derived from HSE06, and from the study of doping limits (r2SCAN+rVV10, against HSE06's band edges) predicts that NaAlSiTeSe3 (P1) has a span between the two doping limits of 0.49 eV.

r2SCAN predicts that RbNiVS3 (P21/m) has a site moments (Ni) of -0.91 μB and a site moments (V) of 1.40 μB.

r2SCAN predicts that Mo2Sb3 (C2/m) (remark: doubtful: the average over energy may be far from the value at the Fermi level itself, and can even change the other way) has a density of states within about 0.4 eV of the Fermi level of 0.452 states/eV per atom.

r2SCAN predicts that Mg6Sn5Bi (Immm) has a shear modulus of 8.2 GPa, a Young's modulus of 23.4 GPa, a Poisson ratio of 0.42, a density of 5.46 g/cm³, a hydrostatic bulk modulus of 49.4 GPa and a universal anisotropy index of 5.1.

r2SCAN gives ScZn12 (I4/mmm) an electron phonon coupling lambda of 0.28, a three lowest branches share of lambda of 21 %, a superconducting temperature of 0.00 K, a superconducting temperature anisotropic of 0.00 K, a Sommerfeld coefficient with phonon enhancement of 7.1 mJ/(K² mol of formula units) and a states of both spins at Fermi level of 0.18 per eV per atom.

r2SCAN gives Sr2MgAsP (Cmc21) a powder d of 2.91 pm/V, a largest d with pump and harmonic polarised alike of 4.85 pm/V and a Miller ratio of 0.012 pm/V.

HSE06 predicts that a Na_Mg center in rock-salt MgO (1 in 16) has a theoretical widest gap near the Fermi level of 6.425 eV and a theoretical gap between filled and empty levels of 0.000 eV. In experiments on undoped MgO (Fm-3m), the band gap is 7.8 eV (direct).

r2SCAN+rVV10 with HSE06 band edges predicts that C2/c Nb2O5(001) on Pnnm RuSb2(010) has a valence offset (film less substrate) of -3.22 eV and a conduction offset (film less substrate) of 0.369 eV.

rMS-RPBEl gives ScTiAu2 (Pmm2) (1 + 1 superlattice) (remark: doubtful) an energy of formation of -0.67 eV per atom.

PBEsol predicts that Ti2W (I4/mmm) (-1.5% biaxial strain in the (001) plane) has a density of states within about 0.2 eV of the Fermi level of 1.636 states/eV per atom, a mean Fermi velocity of 2.810 10⁵ m/s, an energy relative to the unstrained cell of 4.709 meV/atom and a mean in-plane stress, positive in tension of -3.529 GPa.

r2SCAN predicts that Ni3Cu (Pmmn) has a resistivity times mean free path along worst axis of 10.2 ×10⁻¹⁶ Ω m² and a spin polarisation of current of 63 %.

r2SCAN predicts that Ru3IrO8 (Immm) has a mean ε2 of the transitions between bands from 800 to 2500 nm of 22.6, a mean absorption of a small sphere in water from 700 to 1350 nm of 9.1 μm² per μm³ and a mean absorption of a small sphere in water from 400 to 700 nm of 20.3 μm² per μm³.

r2SCAN gives TiNbP (Pnma) an energy of formation of -1.10 eV per atom.

r2SCAN predicts that MgHf5Zn6 (Immm) has an absorption of a small sphere in water (400 to 700 nm) of 13 μm²/μm³ and an absorption of a small sphere in water (700 to 1350 nm) of 4.5 μm²/μm³.

r2SCAN predicts that Sc4Pd5Pt (C2/m) has a permittivity at 633 nm (ε1) of -1.0 and a permittivity at 633 nm (ε2) of 15.

strained cells' levels (r2SCAN, without spin-orbit coupling) predicts that MgAs4 (P41212) (temperature: 900, bands: hse06, carriers: electrons, doping: 19) has an electrons' deformation potential of 1.5 eV.